Crystal & Space group & System & Theory & Remark & Result \\
\hline
TiRuPtCu & Pmmm & at 6 GPa & r2SCAN+SOC & - & calculated band gap 0.00 eV \\
Mo1 Os6 Re1 & No. 187 & - & r2SCAN meta-GGA & - & reflectance at 58.4 nm by TDDFT 45.7 %; reflectance at 30.4 nm by TDDFT 1.25 %; depth of absorption at 58.4 nm by TDDFT 3.6 nm; depth of absorption at 30.4 nm by TDDFT 16.6 nm \\
C₁₈H₁₆Cl₂N₂O₁₀ & No. 2 & - & r2SCAN+rVV10 & - & electrons per atom (filled shells, N 2p) 1.8; band centre from the valence band top (filled shells, N 2p) -8.39 eV; electrons per atom (filled shells, Cl 3p) 5.0; band centre from the valence band top (filled shells, Cl 3p) -3.57 eV \\
Ce1 Na5 S4 & No. 71 & - & r2SCAN+rVV10 & - & energy above hull 51 meV/atom; cohesive energy 3.77 eV/atom; density 2.58 g/cm³ \\
Hf3 O8 Sn1 & No. 2 & - & HSE06 hybrid DFT & - & calculated least direct gap 5.15 eV; calculated band gap with spin-orbit coupling 5.15 eV; density 9.31 g/cm³; energy above competing phases 43 meV/atom \\
Al2 Co1 Ir2 Mn1 Zr2 & No. 115 & - & r2SCAN meta-GGA & - & electrons per atom (filled shells, Ir 5d) 8.0; band centre from the Fermi level (filled shells, Ir 5d) -3.33 eV; electrons per atom (filled shells, Al 3p) 2.5; band centre from the Fermi level (filled shells, Al 3p) -3.51 eV \\
Ag1 S4 Ti2 & No. 12 & - & HSE06 hybrid DFT & - & calculated band gap 0.00 eV \\
amorphous Ti56Al44 oxide & - & - & r2SCAN+rVV10 & a learned potential made the glass & density 3.62 g/cm³ \\
LiTlPbCl4 & P21/m & - & r2SCAN with spin–orbit coupling & - & valence spin splitting 0.00 meV; valence spin splitting coefficient α 0.00 eV Å; conduction spin splitting 0.00 meV; conduction spin splitting coefficient α 0.00 eV Å \\
Ga1 Sc1 Te3 & No. 62 & - & r2SCAN+rVV10 & - & calculated least direct gap 0.89 eV; calculated band gap with spin-orbit coupling 0.66 eV \\
Ni1 Pt2 Y3 Zn3 & No. 189 & - & r2SCAN meta-GGA & - & resistivity rise at 300 K 0.35 % per K; resistivity at 77 K 8.7 μΩ cm; resistivity of 8nm wire along best of three axes at 300 K 31 μΩ cm; current weighted mean free path at 300 K 3.9 nm; Drude lifetime at 300 K 6.7 fs; electronic thermal conductivity by Wiedemann Franz at 300 K 16 W/(m K) \\
Ga7 Pd1 Sr2 & No. 115 & - & r2SCAN meta-GGA & - & mean interband ε2 from 800 to 2500 nm 29 \\
Ba1 O3 Sr2 & No. 164 & interstitial strontium & r2SCAN with HSE06 band edges & further charges may be stable & transition level above valence band (+2/+1) 4.11 eV; transition level below conduction band (+2/+1) 0.05 eV; transition level above valence band (+1/0) 4.14 eV; transition level below conduction band (+1/0) 0.01 eV \\
Ga2 Mg6 N1 & No. 225 & - & DFT (PBEsol) & - & density of states within about 0.2 eV of the Fermi level 0.438 states/eV per atom \\
Ba3 Ca1 Cu6 La2 O13 & No. 8 & - & r2SCAN+U & - & energy above hull 30 meV/atom; density 6.10 g/cm³ \\
As1 In1 Se3 & No. 12 & selenium antisite on the arsenic site, under the most favorable growth conditions for the defect & r2SCAN+rVV10 with HSE06 band edges & further charges may be stable & formation energy with Fermi level at valence band top (charge +1) 0.65 eV; formation energy with Fermi level at valence band top (charge 0) 0.49 eV; formation energy with Fermi level at valence band top (charge -1) 1.02 eV \\
C2 Na1 O2 & No. 14 & - & r2SCAN meta-GGA & - & electron mass (along a) 1.5 m_e; electron mass (along b) 4.7 m_e \\
Mo2 O9 Sb1 Y1 & No. 15 & zirconium-for-yttrium substitution, at (0, 0.67, 0.25) on a 4e lattice site & r2SCAN with HSE06 band edges & further charges may be stable & unpaired electrons (charge +1) 0.00; unpaired electrons (charge 0) 1 \\
Ca2 Rh1 & No. 139 & - & r2SCAN+rVV10 & - & reflectance (450 nm) 53 %; reflectance (550 nm) 53 %; reflectance (633 nm) 58 %; reflectance (650 nm) 59 % \\
(100)-oriented cubic zinc nitride surface & - & terminated by half a plane of Zn over half a plane of N, half a plane of N, half a plane of N, half a plane of Zn and 2 Zn & r2SCAN meta-GGA & - & surface energy 1.19 J/m2 \\
Ac2 H2 S1 Se1 & No. 164 & - & r2SCAN meta-GGA & - & distance to the next valence band 0.09 eV \\
BaDy2PdO5 & P4/mbm & - & r2SCAN meta-GGA & - & rms displacement at 298 K (Ba, c) 0.089 Å; rms displacement at 298 K (Ba, perpendicular to c) 0.078 Å; rms displacement at 298 K (Dy, c) 0.065 Å; rms displacement at 298 K (Dy, perpendicular to c) 0.064 Å; rms displacement at 298 K (Pd, c) 0.051 Å; rms displacement at 298 K (Pd, perpendicular to c) 0.062 Å \\
O6 Se1 Sr3 & No. 14 & - & r2SCAN meta-GGA & - & mean on site force constant (Sr) 128 N/m; mean on site force constant (Se) 637 N/m; mean on site force constant (O) 196 N/m \\
C₂₂H₂₄N₂NiO₈ & No. 2 & - & r2SCAN+rVV10 & - & electron effective mass 3.70 m_e \\